DFT results

## germanium (Ge), B–Li complex (B_Ge–Li_i)
HSE06 results
remark: shallow levels aren't counted
q (only stable state): 0 e